Computed values

Calculations on the palladium antimonide/cadmium sulfide (10-10) metal-semiconductor junction with r2SCAN yield an interface energy of 0.59 J/m^2.

Calculations on YSn3 on InGaP2(110) with r2SCAN yield an interface energy of 0.10 J/m^2.

With r2SCAN, we obtain for the Ti5Sn3/indium phosphide (001) metal-semiconductor junction an interface energy of -0.38 J/m^2.

Calculations on the dimolybdenum carbide/silicon(001) metal-semiconductor junction with r2SCAN yield an interface energy of 1.06 J/m^2.

Calculations on the niobium disilicide/InAlAs2(001) metal-semiconductor junction with r2SCAN yield an interface energy of 1.44 J/m^2.

With r2SCAN, we obtain for the trinickel silicide/zinc selenide (001) metal-semiconductor junction an interface energy of 1.17 J/m^2.

With r2SCAN, we obtain for the lanthanum/3C-SiC(001) metal-semiconductor junction an interface energy of 0.91 J/m^2.

Calculations on YRh5 on Si(110) with r2SCAN yield an interface energy of -3.61 J/m^2.

Calculations on the palladium monosilicide/silicon(001) metal-semiconductor junction, with Be segregation with r2SCAN yield an interface energy of 1.00 J/m^2.

With r2SCAN, we obtain for PdGa on Ga2AsP(110) an interface energy of 1.19 J/m^2.

Calculations on the C49-TiSi2/silicon(001) metal-semiconductor junction, with C segregation with r2SCAN yield an interface energy of 1.77 J/m^2.

Calculations on the Zr2Rh/β-Ga2O3(100) metal-semiconductor junction with r2SCAN yield an interface energy of -4.37 J/m^2.

With r2SCAN, we obtain for the platinum/diamond(111) metal-semiconductor junction an interface energy of 2.94 J/m^2.

Calculations on PtSi on Si(110), with segregated Bi with r2SCAN yield an interface energy of 0.94 J/m^2.

Calculations on the NbCr2/AlGaN2(000-1) metal-semiconductor junction with r2SCAN yield an interface energy of 1.33 J/m^2.

With r2SCAN, we obtain for ScPd2Ga on AlN(10-10) an interface energy of 1.43 J/m^2.